DFT results

Task: estimate the r²SCAN result for Co$_{7}$Ni$_{8}$Ga in Cmmm, No. 65.
Answer: cell volume V (Z = 2) 344.6 Å³

Task: estimate the r²SCAN result for ZrInSn in Cmcm, No. 63.
Answer: cell volume V (Z = 4) 272.5 Å³